Calculated properties

Calculations on LaAl2GaN4 in Pmm2 with PBEsol yield a compression modulus of 152 GPa. With r2SCAN with HSE06 band edges, we obtain for a missing Ga atom in magnesium gallium oxide (MgGa4O7) in C2/c (8f (0.12, 0.44, 0.71)) a (2+/+) charge transition level above the VBM of 0.98 eV, a (2+/+) charge transition level below the CBM of 3.52 eV, a (+/0) charge transition level above the VBM of 1.51 eV, a (+/0) charge transition level below the CBM of 2.99 eV, a (0/-) charge transition level above the VBM of 1.63 eV and a (0/-) charge transition level below the CBM of 2.87 eV. With r2SCAN+rVV10, we obtain for cesium sodium zirconium iodide (Cs2NaZrI6) in C2/m an electron effective mass of 2.20 m_e. Calculations on tantalum silicide (TaSi) in P213 with r2SCAN yield a R at λ = 450 nm of 46 %, a R at λ = 550 nm of 49 %, a R at λ = 633 nm of 50 % and a R at λ = 650 nm of 50 %. With r2SCAN, we obtain for EuNbO3 in Imma a CIELAB lightness L* of 60, an a* value of 12, a colour coordinate b* of 55 and a C*ab of 57. Calculations on Pbcn CaB2O4(101) on Fm-3m CaTe(100) with r2SCAN+rVV10 yield an ideal work of separation (W_sep) of 0.520 J/m², a shortest distance across the interface of 2.27 Å and an interfacial dipole of 0.168 eV. With r2SCAN shifted to the HSE06 gap, we obtain for thallium rhenium fluoride (Tl2ReF7) in C2/c an optical absorption edge at 1 μm⁻¹ (direct transitions only) of 4.13 eV, a calculated offset of the absorption onset above the band gap of 0.75 eV, an optical absorption edge at 10 μm⁻¹ (direct transitions only) of 5.58 eV, a direct absorption coefficient at 589 nm of 0.00 per μm and an ideal solar cell efficiency for a 0.5 μm thick absorber with direct absorption only of 0.0 %. With PBEsol, we obtain for Ag4TiTe3S in Cm a lowest optical phonon frequency at Γ (imaginary shown as negative) of 31.98 cm^-1. Calculations on tetragonal Hf3Ge2(100) on top of orthorhombic germanium monosulfide (100), lattice match 3 with r2SCAN+rVV10 yield a shortest distance across the interface of 2.45 Å and an interfacial dipole of -0.610 eV. Calculations on the (100) surface plane of La6BO6N3 in Cmcm (top layer La6BO6N3, then La6BO6N3) with r2SCAN yield a filled surface-state level above Ev of 0.45 eV, an onset of empty surface states below the bulk CB edge of 0.13 eV and a mean tensile surface stress (τ11 + τ22)/2 of -0.1 N/m. Calculations on cesium scandium fluoride (Cs3ScF6) in Fm-3m (with the lattice vectors of Rb3ScF6) with DD-PBE0 yield a calculated energy band gap of 10.97 eV. With r2SCAN+U, we obtain for calcium nickel fluoride (CaNiF5) in C2/c a density of 3.37 g/cm^3. Calculations on a neutral Sb interstitial in LaYAsSb in R3m (28-atom cell) with HSE06 yield a DOS within ~0.4 eV of EF of 0.189 states/eV per atom. Calculations on magnesium nickel palladium fluoride (MgNiPdF6) in P42nm with r2SCAN+U yield a square root of the per-axis mean-square displacement (MSD) of Mg at 298 K of 0.082 Å, a square root of the per-axis mean-square displacement (MSD) of Ni at 298 K of 0.077 Å, a square root of the per-axis mean-square displacement (MSD) of Pd at 298 K of 0.076 Å and a square root of the per-axis mean-square displacement (MSD) of F at 298 K of 0.104 Å. Calculations on ordered SiSe0.5S1.5 in Cm with r2SCAN+rVV10 yield an average self-force constant of Si of 306 N/m, an average self-force constant of Se of 159 N/m and an average self-force constant of S of 181 N/m. Calculations on intermetallic NdMg2Ga4 in Immm with r2SCAN yield a compression modulus of 64 GPa. With r2SCAN, we obtain for IrSbS3 in Pnma a mean atomic volume of 20.1 Å3/atom. Calculations on ordered Mg0.25Zn0.75O in Pmn21 with r2SCAN yield a specific heat capacity at 300 K of 0.553 J/g·K. Calculations on La0.59Hf0.41O1.08N0.42 glass with r2SCAN+rVV10 (remark: a learned potential made the glass) yield a density of 7.539 g/cm^3, a modulus of elasticity of 102.460 GPa, an avg. CN of cations of 6.129, a mean bond distance of 2.348 Å and an energy of formation ΔEf of -3.108 eV/atom. Calculations on Sc4Zr2Ti3Al19 in Pmmm with r2SCAN yield a modulus of elasticity in shear of 80 GPa and a modulus of elasticity of 190 GPa. With r2SCAN with spin–orbit coupling, we obtain for negative charge carriers (e⁻) in ordered In0.5Ga1.5O3 in Cm a Seebeck coefficient S at T = 300 K and doping concentration 1e+18 cm⁻³ of -317 μV K⁻¹, a Seebeck coefficient S at T = 300 K and doping concentration 1e+19 cm⁻³ of -139 μV K⁻¹ and a Seebeck coefficient S at T = 300 K and doping concentration 1e+20 cm⁻³ of -37 μV K⁻¹. Calculations on sodium scandium molybdenum oxide (Na2Sc2MoO6) in C2/m with r2SCAN+U yield a site-projected magnetic moment of Mo of 1.13 μB. Calculations on intermetallic Sr3Mg7Sn4 in C2/m with r2SCAN+rVV10 yield an elongation of the equilibrium crystal shape of 1, a flatness of the Wulff construction of 1.073, an area fraction of the dominant facet family in the Wulff shape of 17 %, a Wulff-averaged surface energy of 0.82 J/m², a formation energy E_f of 5 nm NPs of -0.293 eV/atom and a Wulff crystal sphericity of 0.96. With PBEsol, we obtain for strontium magnesium antimonide (Sr2MgSb2) in Cmc21 a mean atomic volume of 33.1 Å3/atom. Calculations on AgMn2TlTe4 in I-42m with LDA yield a net magnetic moment μ of 0.00 Bohr magnetons per atom. Calculations on hexagonal vanadium diboride (10-12) on top of orthorhombic V2B3(010) with r2SCAN+rVV10 yield an ideal work of separation (W_sep) of 5.89 J/m², a shortest distance across the interface of 2.24 Å and a ΔΦ (VB2 relative to V2B3) of -0.251 eV. With r2SCAN, we obtain for Cu2In2TeS3 in C2 a stiffness coefficient c44 of 35.1 GPa, a stiffness coefficient c55 of 22.9 GPa, a stiffness coefficient c66 of 35.6 GPa, a stiffness coefficient c15 of -9.7 GPa, a stiffness coefficient c25 of 0.7 GPa and a stiffness coefficient c35 of 11.4 GPa. Calculations on sodium thallium scandium fluoride (NaTl2Sc3F12) in R-3m with r2SCAN yield an electron effective mass of 1.20 m_e. Calculations on holmium tin nitride (Ho3SnN) in Pm-3m (wavelength: 633, thickness: 10) with PBEsol, for the best-conducting or the mean polarisation yield an Epl of the lowest plasmon mode (best-conducting or average polarization) of 0.85 eV. Calculations on TiRhAs in F-43m with LDA yield an electron effective mass of 0.57 m_e. With r2SCAN, we obtain for perovskite LaZrO2N a strongest IR peak position of 186 cm^-1, an integrated IR intensity (strongest peak) of 2035 km/mol, an IR intensity summed over all modes of 9006 km/mol and a wavenumber of the highest-lying longitudinal polar phonon of 710 cm^-1. Calculations on cubic HfMo2O8 in P213 with HSE06 yield a calculated minimum direct band gap of 5.09 eV.